Computed values

compound; symmetry; theory; result
tetragonal La₂TaPt₄Si₃; P4̄m2; optB88-vdW; unit cell volume (10 atoms) 193.0 Å³
rhombohedral NaAgCl₆; R3̄; PBEsol; "unit cell volume (hexagonal axes) 576.0 Å³; number of atoms in the cell 24"
monoclinic Mo₂As₃P; Cm; r²SCAN; unit cell volume (12 atoms) 195.8 Å³
baddeleyite-type TiO2; P21/c; optB88-vdW; unit cell volume (12 atoms) 117.6 Å³
tetragonal Fe₂Ni₁₂AlGa; I4/mmm; PBEsol; "unit cell volume 344.2 Å³; number of formula units Z 2"
triclinic CoPt₄Cu₅; P1̄; EAM (force field); "unit cell volume 123.9 Å³; number of atoms in the cell 10"
rhombohedral LiCr₂WO₆; R3; r²SCAN; "unit cell volume (hexagonal axes, Z = 3) 301.2 Å³; volume per atom 10.04 Å³"
monoclinic Y₄Sb₂PS; P2/m; r²SCAN+rVV10; unit cell volume (8 atoms) 204.1 Å³
tetragonal Al₂CO (aluminum monoxycarbide); I4̄2d; HSE06+D3; unit cell volume (Z = 4) 173.8 Å³
hexagonal AgZn₅; P6̄2m; LDA; "unit cell volume 80.06 Å³; number of atoms in the cell 6; volume per atom 13.34 Å³"
tetragonal V₇W; I4/mmm; HSE06; "unit cell volume 214.0 Å³; number of formula units Z 2"
monoclinic Ca₅(BO₃)₃F; Cm; vdW-DF3-opt2; "unit cell volume 450.0 Å³; number of formula units Z 2"